* NiCu₅ in C2/m: r²SCAN cell volume V 134.6 Å³, number of atoms in the cell 12
* SiGe in I4̄m2: PET-OMAD-S (machine-learned potential) conventional cell volume 66.52 Å³, number of formula units Z 2, volume per atom 16.63 Å³
* Ag2AuIn in F-43m: r²SCAN unit cell volume 294.8 Å³, number of formula units Z 4
* KNaAl2S4 in I-4: HSEsol cell volume V 372.6 Å³, number of atoms in the cell 16
* cubic CdTe in F4̄3m: GGA-PBEsol unit-cell volume 270.8 Å³, number of formula units Z 4, volume per atom 33.85 Å³
* KSrMoF6 in P-31c: r2SCAN+U conventional cell volume (Z = 2) 323.8 Å³
* ordered BSe₀.₂₅S₀.₇₅ in P3m1: r²SCAN volume of the unit cell 121.8 Å³, number of atoms in the cell 8, volume per atom 15.23 Å³
* Na₂Ni₃O₆ in Cm: r2SCAN+U unit cell volume (22 atoms) 229.2 Å³, volume per atom 10.42 Å³
* InGaAl₂BSb₅ in Cm: GGA-PBEsol volume of the conventional unit cell 550.2 Å³, number of atoms in the cell 20, volume per atom 27.51 Å³
* AcIrAsO in P4/nmm: r²SCAN unit cell volume (8 atoms) 155.1 Å³
* BaTa2Se6 in P-31m: GGA-PBEsol unit cell volume 259.5 Å³, number of atoms in the cell 9, volume per atom 28.83 Å³
* TaMo in R-3m: r²SCAN cell volume V (hexagonal axes) 401.2 Å³, number of formula units Z 12, volume per atom 16.72 Å³